Simulation summary

| Formula | Symmetry | Case | Functional | Frequency at which the normalised accumulated lattice thermal conductivity for 100 nm crystallites reaches 50% [cm⁻¹] | Frequency at which the normalised accumulated lattice thermal conductivity for 100 nm crystallites reaches 90% [cm⁻¹] |
|---|---|---|---|---|---|
| copper metagermanate | #14 | at 600 K | r2SCAN meta-GGA | 93 | 270 |
| magnesium dibromide | #164 | at 300 K | r2SCAN+rVV10 | 64 | 119 |
| CoPtIrO₆ | #163 | at 600 K | r2SCAN+U | 89 | 216 |
| erbium borate | #15 | at 300 K | r2SCAN meta-GGA | 70 | 274 |
| BiScSe₃ | #160 | at 300 K | r2SCAN+rVV10 | 52 | 101 |
| BaSnP2Se8 | P-3 | at 300 K | r2SCAN+rVV10 | 38 | 169 |
| KY₂CuS₄ | #63 | at 300 K | r2SCAN meta-GGA | 62 | 145 |
| Li₄SeO₅ | #15 | at 600 K | r2SCAN meta-GGA | 87 | 216 |
| MgFeScO₄ | #74 | at 300 K | r2SCAN+U | 126 | 288 |
| RbNdW₂O₈ | #15 | at 600 K | r2SCAN meta-GGA | 59 | 454 |
| MgMn₂F₆ | #148 | at 300 K | r2SCAN+U | 55 | 171 |
| MgCoPdO₄ | #74 | at 300 K | r2SCAN+U | 96 | 246 |
| praseodymium(III) bromide | #176 | at 300 K | r2SCAN+rVV10 | 54 | 126 |
| lanthanum orthotantalate | #13 | at 600 K | r2SCAN meta-GGA | 78 | 431 |
| Cs₄CdNi₃F₁₂ | #166 | at 300 K | r2SCAN+U | 45 | 173 |
| bismuth telluride chloride | #186 | at 300 K | r2SCAN+rVV10 | 37 | 101 |
| Zn₂(AsO₄)(OH) | #2 | at 300 K | r2SCAN meta-GGA | 57 | 172 |
| Cu₂FeGeSe₄ | #121 | at 300 K | r2SCAN meta-GGA | 49 | 106 |
| RuBi4I2 | I4/m | at 300 K | r2SCAN+rVV10 | 25 | 189 |
| Sr₅Nb₄O₁₅ | #165 | at 300 K | r2SCAN meta-GGA | 59 | 275 |
| Ba₃InCl₃F₆ | #176 | at 300 K | r2SCAN meta-GGA | 39 | 110 |
| AgMg₂GaSe₄ | #121 | at 300 K | r2SCAN+rVV10 | 52 | 110 |
| RuSbO4 | P21/c | at 300 K | r2SCAN meta-GGA | 125 | 272 |
| O′3-type Na₃Co₂SbO₆ | - | at 600 K | r2SCAN+U | 97 | 236 |
| LaTeCl | #129 | at 300 K | r2SCAN+rVV10 | 76 | 183 |
| HgIn₄As₄Se | #160 | at 600 K | r2SCAN+rVV10 | 53 | 114 |
| Li2BeSiO4 | C2221 | at 300 K | r2SCAN meta-GGA | 118 | 322 |
| GaOF | P41212 | at 300 K | r2SCAN meta-GGA | 102 | 244 |
| CuCo₄GaSe₈ | #216 | at 600 K | r2SCAN meta-GGA | 62 | 136 |
| MgSi(BO₃)₂ | #148 | at 300 K | r2SCAN meta-GGA | 188 | 385 |
| CaMn₂As₂ | #164 | at 300 K | r2SCAN meta-GGA | 83 | 167 |
| MgHgSi₂As₄ | #82 | at 300 K | r2SCAN meta-GGA | 77 | 140 |